| crystal | symmetry | system | method | remark | result |
|---|---|---|---|---|---|
| Pd2V | Immm | neutral Va_V center, in the vanadium-rich limit | DFT-r2SCAN | - | formation energy 2.3 eV |
| Sr3Mg2Al9 | Immm | - | DFT-r2SCAN | - | unscreened plasma energy of free electrons 3.75 eV; least unscreened plasma energy over polarisations 3.15 eV; lowest plasmon 12.52 eV; plasmonic quality −ε1/ε2 at 633 nm 0.04; sunlight absorbed by an opaque piece 38 %; daylight through a 10 nm film 14 % |
| MgAg2GeS4 | I-4 | H_i center, in the growth limit that most favours this defect | r2SCAN with HSE06 band edges | - | formation energy with Fermi level in mid gap 1.37 eV |
| Hf2S | P63/mmc | - | DFT (LDA) | doubtful | density of states within about 0.2 eV of the Fermi level 0.456 states/eV per atom |
| SnNp2Rb2Se6 | C2/m | - | r2SCAN+rVV10 shifted to the HSE06 gap | - | calculated onset above band gap 0.09 eV; onset of direct absorption at 10 per μm 1.85 eV; direct absorption at 589 nm 3.7 per μm; efficiency of an ideal solar cell 0.5 μm thick by direct absorption 30.2 % |
| TbH3 | Pmmn | - | DFT-r2SCAN | 4f moments left out | magnetic moment 0.0 μB per atom |
| TlCsBr4 | P2_12_12_1 | - | r2SCAN and r2SCAN+rVV10 | signs depend on the cell's orientation | electrons' part of the Pockels coefficient (r52) 1.88 pm/V; electrons' part of the Pockels coefficient (r63) 1.89 pm/V; electrons' part of the Pockels coefficient (r41) 1.88 pm/V |
| SnGa4Au3Ca2 | P-4m2 | - | DFT-r2SCAN | - | elastic constant (C11) 106 GPa; elastic constant (C12) 47.8 GPa; elastic constant (C13) 70.5 GPa; elastic constant (C33) 121 GPa; elastic constant (C44) 19.8 GPa; elastic constant (C66) 22.7 GPa |